- tetragonal H2Mn in P4_12_12: a study of an altermagnet's splitting in HSE06 (with r2SCAN's k-mesh correction) average altermagnetic splitting ⟨ΔE⟩ from HSE06 0.011 eV
- cubic H3RhSr in Pm-3m: phonons alone in r2SCAN, at 300 K electronic mean free path ℓ at T = 300 K calculated with r²SCAN 60.3 nm
- monoclinic Be2F5Li in P2_1: r²SCAN static dielectric constant ε0 3.8
- wurtzite AlN in P63mc: PET-OMAD-S (machine-learned potential) modulus of rigidity (Hill average) 117.0 GPa, isotropic Young's modulus in the Voigt–Reuss–Hill (VRH) scheme 292.1 GPa, C11 370.1 GPa, C12 130.8 GPa, C13 93.81 GPa, C33 362.1 GPa [lab value: shear modulus 131 GPa (ceramic, average over several tests, plate impact tests), Young's modulus 308 GPa (ceramic, 298 K, dense), C11 410 GPa, C12 149 GPa, C13 99 GPa (wurtzite, 298 K), C33 387.6 GPa (wurtzite)]